1. Zn9Ni2Au in P4/mmm: MACE-MPA-0 (machine-learned potential) unit cell volume (12 atoms) 166.4 Å³
2. AlMnLaSrO$_{6}$ in P6$_{3}$/mmc: r²SCAN+rVV10 cell volume (Z = 4) 440.4 Å³
3. Sr10MnRu4O20 in I4/m: r2SCAN meta-GGA conventional cell volume (Z = 2) 960.4 Å³
4. PtCuCl$_{5}$ in C2/c: r²SCAN+rVV10 unit-cell volume 643.2 Å³, number of formula units Z 4
5. InScO$_{3}$ in C2/m: DFT (PBEsol) cell volume 251.8 Å³, number of formula units Z 4, volume per atom 12.59 Å³
6. SnTi$_{2}$PbSe$_{6}$ in P4/mmm: DFT (PBEsol) volume of the conventional unit cell 238.6 Å³, number of formula units Z 1, volume per atom 23.86 Å³
7. Ta$_{15}$Pb$_{2}$O$_{32}$ in R$\bar{3}$: vdW-DF3-opt2 cell volume V (hexagonal axes, 147 atoms) 1873 Å³, volume per atom 12.74 Å³
8. AgAsS$_{2}$ in R$\bar{3}$m: PBE+D3(BJ) cell volume V (hexagonal axes, 12 atoms) 221.9 Å³
9. SnCdS$_{3}$ in Pnma: r2SCAN meta-GGA volume of the unit cell 432.5 Å³, number of formula units Z 4, volume per atom 21.63 Å³
10. BeGeN$_{2}$ in Pna2$_{1}$: HSE06 hybrid DFT unit cell volume (16 atoms) 145.9 Å³
11. monoclinic CoGe: DFT (PBE) conventional cell volume 214.8 Å³, number of atoms in the cell 16, volume per atom 13.42 Å³
12. Na2Si25C24H15I in P1: r2SCAN meta-GGA unit cell volume 826.8 Å³, number of atoms in the cell 67
13. AgCuCdSnS4 in I-4: r2SCAN meta-GGA unit cell volume 364.5 Å³, number of formula units Z 2
14. NpTlRb$_{2}$Se$_{4}$ in P2/m: r²SCAN+rVV10 unit-cell volume 251.7 Å³, number of atoms in the cell 8, volume per atom 31.46 Å³
15. rock-salt InAs: r2SCAN meta-GGA unit cell volume 183.5 Å³, number of formula units Z 4
16. GaInNi$_{12}$MoV in I4mm: r2SCAN meta-GGA unit-cell volume 369.3 Å³, number of formula units Z 2
17. Cd4SeTe3 in Pm: DFT-LDA volume of the unit cell 255.9 Å³, number of formula units Z 1, volume per atom 31.99 Å³
18. monoclinic In$_{2}$Ge$_{2}$O$_{7}$: MS1 volume of the conventional unit cell (Z = 2) 288.8 Å³
19. Pd$_{8}$Mn$_{2}$P in Immm: r2SCAN meta-GGA unit cell volume 330.7 Å³, number of atoms in the cell 22
20. TiW$_{4}$Ta$_{2}$ in R$\bar{3}$m: r²SCAN+SOC volume of the conventional unit cell (hexagonal axes, 21 atoms) 345.4 Å³
21. C$_{14}$H$_{11}$BrClNO in P$\bar{1}$: r²SCAN+rVV10 unit-cell volume 631.0 Å³, number of atoms in the cell 58
22. Al$_{2}$RhRu$_{2}$Ti in Cmmm: r²SCAN+SOC volume of the conventional unit cell (12 atoms) 163.7 Å³
23. FeP3 in Pnma: r2SCAN meta-GGA unit-cell volume 225.6 Å³, number of formula units Z 4
24. AuPdV in Imm2: DFT-LDA unit-cell volume (6 atoms) 85.50 Å³
25. ScAgTe$_{2}$O$_{8}$ in Cmmm: r2SCAN meta-GGA unit cell volume (24 atoms) 302.4 Å³
26. CO$_{2}$ in C2/m: SevenNet-0 (machine-learned potential) volume of the unit cell 757.2 Å³, number of formula units Z 24
27. CdO in P3m1: vdW-DF-cx unit cell volume (Z = 6) 193.6 Å³, volume per atom 16.13 Å³
28. AgScTe$_{2}$ in P$\bar{3}$m1: DFT (PBEsol) unit cell volume (4 atoms) 100.5 Å³
29. SrRbCsSe$_{2}$O$_{8}$ in R3m: SevenNet-l3i5 (machine-learned potential) cell volume (hexagonal axes) 708.6 Å³, number of formula units Z 3
30. WSc$_{2}$C$_{2}$ in C2/c: r2SCAN meta-GGA cell volume (20 atoms) 279.8 Å³, volume per atom 13.99 Å³
31. Al$_{2}$InN$_{3}$ in I$\bar{4}$m2: PET-OMat-S (machine-learned potential) cell volume V (12 atoms) 147.1 Å³
32. Be2YNbSi2 in P-3m1: r2SCAN meta-GGA cell volume V (6 atoms) 89.61 Å³